Task: estimate the DFT (r2SCAN) result for Mg4Ag5Al (P4/mmm).
Answer: cell volume per atom 17.6 Å³ per atom

Q: What does r2SCAN+rVV10 give for Cs3ScV2O8 (P-3m1)?
A: The total magnetic moment per atom is 0.00 μB per atom.

Q: What does r2SCAN+rVV10 give for tetragonal Ba4Pd (I4/mmm, tetragonal)?
A: The shear modulus μ is 7.9 GPa, the E is 19.3 GPa, the transverse contraction ratio is 0.23, the density ρ is 4.10 g/cm3, the B is 11.2 GPa and the A_U is 0.29.

Q: What does PET-OMAD-S (machine-learned potential) give for monoclinic Y10PN (P2/m, monoclinic)?
A: The min. optical phonon freq. at Γ (imag. as negative) is 35.31 cm⁻¹.